When CdO (cadmium oxide) (R3m) is calculated with PBEsol, the unit-cell volume (hexagonal axes, 18 atoms) is 292.5 Å³ and the volume per atom is 16.25 Å³.

When Cu2InScO4 (P-3m1) is calculated with PBE, the unit-cell volume (8 atoms) is 109.4 Å³.

When Al2GaPAs2 (Imm2) is calculated with PBEsol, the unit-cell volume is 263.7 Å³, the number of atoms in the cell is 12 and the volume per atom is 21.97 Å³.

We ran r²SCAN on Th2PON (P3m1) and found that its unit-cell volume (5 atoms) is 96.75 Å³.